First-principles data

With r²SCAN+U, we obtain for MgV4O10·4H2O [P-1, no. 2] a mean Bader charge on magnesium atoms of 1.79 e, a mean Bader charge on vanadium atoms of 2.22 e, a mean Bader charge on oxygen atoms of -1.12 e and a mean Bader charge on hydrogen atoms of 0.63 e.
Calculations on LuAgSe2 [P2_12_12_1, no. 19] with r2SCAN meta-GGA yield a mean Bader charge on silver atoms of 0.34 e, a mean Bader charge on lutetium atoms of 1.93 e and a mean Bader charge on selenium atoms of -1.14 e.
With r2SCAN meta-GGA, we obtain for LaCo2In9 [P6/mmm, no. 191] a mean Bader charge on lanthanum atoms of 1.39 e, a mean Bader charge on cobalt atoms of -0.51 e and a mean Bader charge on indium atoms of -0.04 e.
With r2SCAN meta-GGA, we obtain for MgNiAu2 [P4/mmm] a mean Bader charge on magnesium atoms of 1.63 e, a mean Bader charge on nickel atoms of 0.03 e and a mean Bader charge on gold atoms of -0.83 e.
Calculations on Ta4Mo3Cr [P4/mmm] with r2SCAN meta-GGA yield a mean Bader charge on tantalum atoms of 0.50 e, a mean Bader charge on molybdenum atoms of -0.59 e and a mean Bader charge on chromium atoms of -0.25 e.
Calculations on RhIr3Ga4 [P4/mmm, no. 123] with r2SCAN meta-GGA yield a mean Bader charge on rhodium atoms of -0.55 e, a mean Bader charge on iridium atoms of -0.92 e and a mean Bader charge on gallium atoms of 0.83 e.
With r²SCAN+rVV10, we obtain for Tl2CeSb2S6 [C2/m] a mean Bader charge on thallium atoms of 0.63 e, a mean Bader charge on cerium atoms of 1.93 e, a mean Bader charge on antimony atoms of 1.31 e and a mean Bader charge on sulfur atoms of -0.97 e.
With r²SCAN+rVV10, we obtain for La4Bi2SbTe [P2/m] a mean Bader charge on lanthanum atoms of 1.56 e, a mean Bader charge on bismuth atoms of -1.59 e, a mean Bader charge on antimony atoms of -1.67 e and a mean Bader charge on tellurium atoms of -1.38 e.